DFT results

According to r2SCAN meta-GGA, Rb2NaTcF6 in I4/mmm has an energy of the next same-spin conduction band above the lowest conduction band of 0.00 eV, an effective mass of holes of 15 m₀, a mdh* of 11 m₀, a Nv at 300 K of 9.2e+20 cm⁻³ and a VB1–VB2 splitting in the spin channel of the VBM of 0.81 eV.